According to r2SCAN, Ga<sub>3</sub>Pd<sub>5</sub> (Cmmm, no. 65) has a mean absorption cross section per unit volume of a small sphere in water at wavelengths from 700 to 1350 nm of 4.9 μm² per μm³ and a mean absorption cross section per unit volume of a small sphere in water at wavelengths from 400 to 700 nm of 17.5 μm² per μm³.